At the r²SCAN level, cubic CuCd<sub>26</sub>Se<sub>26</sub>Br (No. 216) shows a cell volume of 6188 Å³, a number of atoms in the cell of 216 and a volume per atom of 28.65 Å³.